DyPtP (space group P-6m2) by r2SCAN => free-carrier plasma energy without interband screening 4.26 eV, lowest volume plasmon energy E_p 16.36 eV, fraction of incident sunlight absorbed by an opaque specimen 54 %, VLT (10 nm film) 37 %, spectral extent of optical hyperbolicity 0.00 eV, average interband contribution to Im(ε) in the 800–2500 nm range 13